Computed values

Compound & Symmetry & Functional & Remark & Alloy formation enthalpy from the Fmmm parent compounds Ta$_2$Au and Mo$_2$Au [meV per atom] \\
\hline
Ta3MoAu2 & Amm2 & r2SCAN & doubtful: the cell and its end members may not have kept one structure & -39.71 \\